r2SCAN+U run on MgNi2TeO6 (space group P21/c), at 300 K finished: third-order anharmonic force in classically sampled thermal configurations as a percent of the harmonic force = 14, 4ph percentage of the scattering rate of heat-carrying modes = 14, tunnelling contribution as a percentage of thermal conductivity = 21